Computed values

r²SCAN gives a (101)-oriented surface of T-YNbO₄ (14.0 Å film) a surface electron affinity of 1.60 eV.